When W3Te2Se2S2 (space group P3m1) is calculated with HSE06, the calculated electronic band gap is 0.16 eV.

We ran r²SCAN+rVV10 on manganese ditelluride (MnTe2) (space group C2/m) and found that its calculated electronic band gap is 0.00 eV.

When CsSmGeSe4 (space group P212121) (geometry optimized at the r²SCAN+rVV10 level) is calculated with DD-RSH-CAM (remark: 4f levels left out), the calculated electronic band gap is 3.18 eV. As measured, it has a band gap of 2.2 eV (orthorhombic).

We ran N12 on Zr4FeNiSb2 (space group Pm) and found that its calculated electronic band gap is 0.00 eV.